Simulation summary

SrScTl₂ (Fm3̄m, no. 225) by r²SCAN -> volume of the unit cell (Z = 4) 446.6 Å³, volume per atom 27.91 Å³
HfRuSi (Pnma, no. 62) by BEEF-vdW -> volume of the unit cell (12 atoms) 191.2 Å³, volume per atom 15.93 Å³
TiVO4 (P-421m) by GGA-PBEsol -> volume of the unit cell 120.1 Å³, number of formula units Z 2
delafossite AgTaN₂ (R3̄m, no. 166) by r²SCAN -> volume of the unit cell (hexagonal axes) 161.6 Å³, number of formula units Z 3
In2GaAlSe6 (R3) by CHGNet 0.3.0 (machine-learned potential) -> volume of the unit cell (hexagonal axes, 30 atoms) 723.2 Å³
D022-TiGa₃ by GGA-PBE -> volume of the unit cell (Z = 2) 127.4 Å³
YSb (yttrium antimonide) (P4/mmm, no. 123) by GGA-PBEsol (remark: doubtful) -> volume of the unit cell (Z = 1) 52.57 Å³
LaFe₂PN (Cmcm, no. 63) by r²SCAN -> volume of the unit cell (Z = 4) 290.0 Å³